With GGA-PBEsol, we obtain for BiFe2Sr2PN [#8] a calculated band gap of 0.0 eV.